Crystal & Symmetry & Functional & Reflectivity (450 nm) [%] & Reflectivity (550 nm) [%] & Reflectivity (633 nm) [%] & Reflectivity (650 nm) [%] \\
\hline
CrCuAu$_6$ & P4/mmm & r2SCAN & 53 & 57 & 70 & 72 \\
IrPd$_3$Ge$_4$ & Pm & r2SCAN & 50 & 51 & 51 & 51 \\
La$_3$ScAl$_8$ & R3m & r2SCAN & 60 & 62 & 60 & 60 \\
RhPd$_2$In$_4$ & I4/mmm & r2SCAN & 47 & 44 & 42 & 43 \\
Zr5ZnAl4 & P4/mmm & r2SCAN & 49 & 47 & 50 & 51 \\
CaNi4P2 & R-3m & r2SCAN & 45 & 50 & 56 & 56 \\
La$_3$InO$_3$ & C2/m & r2SCAN & 32 & 32 & 40 & 41 \\
CaNiSiN & P4/nmm & r2SCAN & 30 & 33 & 36 & 37 \\